First-principles data

Compound & Space group & Theory & Result \\
\hline
Na₂NdP₅O₁₅ & Cc & r2SCAN & unit-cell volume (92 atoms) 1182 Å³ \\
Zr6N & P-31m & r2SCAN & unit cell volume 145.0 Å³; number of atoms in the cell 7; volume per atom 20.72 Å³ \\
InGa3O6 & R3 & MACE-MPA-0+D3(BJ) (machine-learned potential) & unit-cell volume (hexagonal axes) 316.1 Å³; number of formula units Z 3 \\
Sc7As3 & P63mc & r2SCAN & volume of the conventional unit cell 419.6 Å³; number of atoms in the cell 20 \\
CsCl-type ScAg & - & PBEsol & conventional cell volume (Z = 1) 38.64 Å³; volume per atom 19.32 Å³ \\
CsPaWO6 & Imma & r2SCAN & unit cell volume (Z = 4) 641.2 Å³ \\
InNiSn & F-43m & TM & cell volume 229.3 Å³; number of atoms in the cell 12 \\
Ta2NbC3 & Amm2 & PBEsol & unit cell volume 135.9 Å³; number of atoms in the cell 12 \\